TiMnCu4Ga2 (No. 123) | GAM | total magnetization: 4.25 μB per formula unit
Rh5BeAl4 (No. 123) | DFT (r2SCAN) | total magnetic moment: 0.00 μB per formula unit
A-La2O3 | r2SCAN+rVV10 | magnetic moment per formula unit: 0.00 μB
Ta5Se2 (No. 139) | r2SCAN+rVV10 | net moment per formula unit: 0.00 μB
Co14IrPt (No. 123) | DFT (r2SCAN) | magnetic moment: 27.97 μB/formula unit
TiSi (No. 141) | DFT (r2SCAN) | total magnetization: 0.00 μB per formula unit
Ca3SbBO3 (No. 194) | r2SCAN+rVV10 | total magnetic moment per formula unit: 0.00 Bohr magnetons
NaAlGeO4 (Cmc21) | DFT (r2SCAN) | net moment per formula unit: 0.00 μB
GdPtIn (Pnma) | DFT (r2SCAN) | magnetic moment: 7.27 μB per formula unit
ScIr3B2 (No. 191) | DFT-PBE | total magnetic moment per formula unit: 0.31 μB
Ni2Pt (C2/m) | DFT (r2SCAN) | magnetic moment per formula unit: 2.0 μB
Al6B19O30N5 (No. 160) | DFT (r2SCAN) | net magnetic moment: 0.00 μB per formula unit
HgGeF6 (No. 2) | DFT (r2SCAN) | total magnetization: 0.00 μB per formula unit
GaFeO3 (No. 148) | DFT-PBEsol | total spin moment: 0.00 μB per formula unit
KRhF6 (R-3) | DFT (r2SCAN) | net magnetic moment: 0.00 μB/formula unit
Sr4Mn3O9 (No. 8) | r2SCAN+U | magnetic moment: 0.00 μB per formula unit
Al15RhW8O48 (No. 149) | hybrid DFT (HSE06) | net moment: 0.00 μB/formula unit
LaY6MoSi8O28 (No. 1) | DFT (r2SCAN) (remark: the magnetic order is undecided) | net moment per formula unit: 3.00 μB
YNi2O6 (No. 162) | DFT (LDA) | net moment per formula unit: 0.00 μB
MnGeAsO (No. 129) | r2SCAN+rVV10 | total magnetization: 0.00 μB per formula unit
Tl3ReO5 (No. 148) | DFT (r2SCAN) | net magnetic moment: 0.00 μB per formula unit
K2Y2As2O (No. 139) | DFT (r2SCAN) | net magnetic moment: 0.00 μB/formula unit
Ca2Ga2O5 (Ima2) | DFT (r2SCAN) | magnetic moment: 0.00 μB per formula unit
Sc3GaO6 (Ia-3) | DFT-PBEsol | total magnetization: 0.00 μB per formula unit
K2LiPS4 (No. 111) | hybrid DFT (HSE06) | total spin moment per formula unit: 0.00 μB
SrCa5Ir2O12 (No. 1) | DFT-PBEsol (remark: another spin order may be lower) | magnetic moment: 6.0 μB per formula unit
Ba16Mn7CrO32 (No. 12) | r2SCANh (remark: the magnetic order is undecided) | total magnetic moment per formula unit: 1.00 Bohr magnetons
Pt3Te2 (No. 164) | DFT (r2SCAN) | magnetic moment per formula unit: 0.00 μB
Li2Tl3VF9 (Pmc21) | DFT (r2SCAN) (remark: another spin order may be lower) | total spin moment: 1.01 μB/formula unit
Ni2RhSi6 (Immm) | DFT-PBEsol | magnetic moment per formula unit: 0.00 μB
VCoPt14 (No. 123) | DFT (r2SCAN) | total magnetic moment: 2.80 μB per formula unit
CaRuO4 (No. 63) | DFT (r2SCAN) | total spin moment: 0.00 μB per formula unit